hexagonal Mg6AgIn2 in P-62m
functional: r2SCAN
CIELAB lightness L*: 92
CIELAB a*: 1
CIELAB b* (+ yellow, − blue): -1
chroma C*: 1

monoclinic La8NiGa2 in C2/m
functional: r2SCAN
CIELAB lightness L*: 84
CIELAB a*: -1
CIELAB b* (+ yellow, − blue): 1
chroma C*: 1

rhombohedral Li3In2 in R-3m
functional: r2SCAN
CIELAB lightness L*: 77
CIELAB a*: -3
CIELAB b* (+ yellow, − blue): -4
chroma C*: 5

hexagonal Dy5Si3C in P63/mcm
functional: r2SCAN
CIELAB lightness L*: 73
CIELAB a*: -6
CIELAB b* (+ yellow, − blue): 3
chroma C*: 7

rhombohedral Sn2Ge4Te7 in R-3m
functional: r2SCAN+rVV10
CIELAB lightness L*: 85
CIELAB a*: -2
CIELAB b* (+ yellow, − blue): 2
chroma C*: 3

tetragonal Li2ScSbO in P4/mmm
functional: r2SCAN
CIELAB lightness L*: 66
CIELAB a*: -1
CIELAB b* (+ yellow, − blue): -1
chroma C*: 1

orthorhombic HfZr2Cu3Al3 in Amm2
functional: r2SCAN
CIELAB lightness L*: 79
CIELAB a*: -2
CIELAB b* (+ yellow, − blue): 1
chroma C*: 2

Sc4Mg3Pd in P4/mmm
functional: r2SCAN
CIELAB lightness L*: 77
CIELAB a*: 1
CIELAB b* (+ yellow, − blue): 1
chroma C*: 1

hexagonal Sc3Zr in P63/mmc
functional: r2SCAN
CIELAB lightness L*: 80
CIELAB a*: 1
CIELAB b* (+ yellow, − blue): -2
chroma C*: 2

orthorhombic Ni3Rh2Ga8 in Cmmm
functional: r2SCAN
CIELAB lightness L*: 77
CIELAB a*: 5
CIELAB b* (+ yellow, − blue): 8
chroma C*: 9

rhombohedral YNiRu2Ga4 in R-3m
functional: r2SCAN
CIELAB lightness L*: 78
CIELAB a*: 3
CIELAB b* (+ yellow, − blue): 0.00
chroma C*: 3

LaCu4Ge2 in Cmmm
functional: r2SCAN
CIELAB lightness L*: 78
CIELAB a*: -1
CIELAB b* (+ yellow, − blue): 5
chroma C*: 5

monoclinic Ca8MgAu2 in C2/m
functional: r2SCAN
CIELAB lightness L*: 87
CIELAB a*: -1
CIELAB b* (+ yellow, − blue): 5
chroma C*: 5

tetragonal CaZn2Si2 in I4/mmm
functional: r2SCAN
CIELAB lightness L*: 77
CIELAB a*: 1
CIELAB b* (+ yellow, − blue): -1
chroma C*: 1

tetragonal NbV2Rh in P42/mmc
functional: r2SCAN
CIELAB lightness L*: 86
CIELAB a*: -1
CIELAB b* (+ yellow, − blue): 5
chroma C*: 5

AgGa3Al2 in C2/m
functional: r2SCAN
CIELAB lightness L*: 94
CIELAB a*: 0.00
CIELAB b* (+ yellow, − blue): 0.00
chroma C*: 0.00